| compound | space group | method | remark | bulk over shear modulus | longitudinal sound speed [km/s] | transverse sound speed [km/s] | mean sound speed [km/s] | Debye temperature [K] | minimum lattice thermal conductivity [W/(m K)] |
|---|---|---|---|---|---|---|---|---|---|
| V$_2$PdPt | Cmmm | r2SCAN meta-GGA | metallic, and in good metals electrons carry most of the heat | 1.91 | 5.27 | 2.93 | 3.26 | 401 | 1.1 |
| CrPd$_2$Pt$_9$ | P4/mmm | r2SCAN meta-GGA | metallic, and in good metals electrons carry most of the heat | 3.39 | 4.29 | 1.97 | 2.22 | 268 | 0.75 |